DFT results

TaHfCN (#160) / r2SCAN meta-GGA / 5d orbital population per Hf atom (occupied states) 2.4 / centroid of the occupied Hf 5d PDOS (EF = 0) -4.56 eV / 5d orbital population per Ta atom (occupied states) 3.3 / centroid of the occupied Ta 5d PDOS (EF = 0) -4.42 eV / 2p orbital population per C atom (occupied states) 3.3 / centroid of the occupied C 2p PDOS (EF = 0) -4.75 eV
TiNi (#62), substitutional molybdenum impurity at the titanium site (MoTi), site fraction 1/16 / DFT (PBEsol) / ΔE_sub 1.05 eV
BaNiGe3 (Cmcm) / r2SCAN meta-GGA / main component Vzz of the EFG tensor at Ba 4.06 ×10²¹ V/m² / electric field gradient asymmetry η at the barium nucleus 0.11 / unsigned quadrupole coupling constant (QCC) of Ba 23.2 MHz / maximum barium nuclear quadrupole resonance (NQR) frequency 11.6 MHz / main component Vzz of the EFG tensor at Ni 0.46 ×10²¹ V/m² / electric field gradient asymmetry η at the nickel nucleus 0.82
sodium lanthanum titanate (#123) / DFT (PBEsol) / formation energy per atom -3.15 eV per atom
Ba4N2HI (#166) / DFT (PBEsol) / elastic modulus C13 22.65 GPa / elastic modulus C33 62.84 GPa / elastic modulus C44 19.79 GPa / ν (Hill average) 0.283 / longitudinal sound velocity vl (polycrystalline) 3.399 km s⁻¹ / isotropic aggregate VS 1.871 km s⁻¹
I41/amd ZrSiO4 (100) grown on P-6c2 BaTiSi3O9 (0001) / r2SCAN+rVV10 / shortest distance across the interface 1.63 Å / interface dipole barrier -0.19 eV
GaNdBaO4 (#19), antisite neodymium on the gallium sublattice (NdGa) / r2SCAN with HSE06 band edges / N_unpaired (excluding 4f, q = +2) 0.00 / N_unpaired (excluding 4f, q = +1) 1 / N_unpaired (excluding 4f, q = 0) 0.00 / N_unpaired (excluding 4f, q = -2) 0.00
Sn4Pt2La3 (#12) / r2SCAN meta-GGA / bulk resistivity times mean free path along the axis where the product is largest 45.6 ×10⁻¹⁶ Ω m²
Fe3Mn (#44) / r2SCAN meta-GGA / mean net atomic charge of Mn from Bader analysis 0.21 e / mean net atomic charge of Fe from Bader analysis -0.07 e
In2GaAs3 (I-4m2) / HSE06 + SOC / undoped thermopower at room temperature with ∇T along a -667 μV/K / undoped thermopower at 600 K with ∇T along a -337 μV/K / undoped thermopower at 900 K with ∇T along a -219 μV/K / intrinsic Seebeck coefficient along the c axis at 600 K -338 μV/K / intrinsic Seebeck coefficient along the c axis at 900 K -218 μV/K
Rh2ReTi3 (#123) / r2SCAN meta-GGA / bare conduction-electron plasma energy Ep 4.30 eV / smallest principal Drude plasma energy ħω_p 3.28 eV / energy of the lowest-lying plasmon 12.23 eV / solar absorptance αs (opaque) 43 % / visible transmittance T_vis at a film thickness of 10 nm 15 % / hyperbolic spectral bandwidth Δ(ħω) 0.00 eV
NaCuPS4 (I4/mcm) / r2SCAN meta-GGA / main component Vzz of the EFG tensor at Na 0.36 ×10²¹ V/m² / electric field gradient asymmetry η at the sodium nucleus 0.00 / unsigned quadrupole coupling constant (QCC) of Na 0.910 MHz / maximum sodium nuclear quadrupole resonance (NQR) frequency 0.455 MHz / main component Vzz of the EFG tensor at Cu -1.77 ×10²¹ V/m² / electric field gradient asymmetry η at the copper nucleus 0.41
Sn2HgMgAs2P2 (#5) / r2SCAN meta-GGA / directionally averaged hole effective mass (harmonic mean) 0.133 m0 / highest phonon frequency at q = 0 for the cell used in the calculation 344.9 cm⁻¹ / energy of mixing ΔE_mix (reference states: MgHgSn2As4 and MgHgSn2P4, both in space group I-4) 3.307 meV atom⁻¹
PaSc2Rb2S6 (#12) / r2SCAN+rVV10 / elastic stiffness C46 7.0 GPa
MoTe2/HgI2 vdW heterojunction / r2SCAN+rVV10 / interlayer binding energy per unit area 11.5 meV/Å² / interlayer distance 3.78 Å / interfacial dipole step ΔV -0.0624 eV
lithium tantalate (#62), tantalum self-interstitial (Ta_i) / r2SCAN with HSE06 band edges (remark: From another starting structure this defect rearranged the whole cell, so a lower form exists, its energies are upper limits, and its levels may be wrong) / (2+/+) charge transition level above the VBM 3.42 eV / (2+/+) charge transition level below the CBM 0.82 eV